## Ge2Se3 (R-3m)
r²SCAN+rVV10 results
unit cell volume (hexagonal axes): 332.1 Å³
number of formula units Z: 3

## SrSn2 (Cmcm)
r²SCAN+rVV10 results
unit cell volume: 388.6 Å³
number of atoms in the cell: 12

## Lu2AlGaB8 (Amm2)
SevenNet-l3i5 (machine-learned potential) results
unit cell volume: 239.8 Å³
number of atoms in the cell: 24
volume per atom: 9.994 Å³

## KFeO2 (C222)
r²SCAN+U results
unit cell volume: 689.6 Å³
number of atoms in the cell: 40

## Ru4Pd4SbAs3 (P-43m)
DFT-r2SCAN results
unit cell volume: 197.9 Å³
number of atoms in the cell: 12

## AlSe (R3m)
r²SCAN+rVV10 results
unit cell volume (hexagonal axes, Z = 6): 299.8 Å³

## Pd2CuAl3 (P-3m1)
DFT-HSE06 results
unit cell volume (Z = 1): 83.40 Å³

## NbPt3 (I4/mmm)
SOGGA results
unit cell volume: 121.6 Å³
number of formula units Z: 2

## AgCuZrSe3 (Pmma)
DFT-r2SCAN results
unit cell volume (Z = 2): 270.0 Å³

## ThB6 (Pm-3m)
DFT-r2SCAN results
unit cell volume (7 atoms): 69.37 Å³

## In2Al3P2As3 (R3m)
DFT-r2SCAN results
unit cell volume (hexagonal axes): 719.3 Å³
number of atoms in the cell: 30

## TaWCo6 (P4/mmm)
DFT-PBE results
unit cell volume: 94.09 Å³
number of atoms in the cell: 8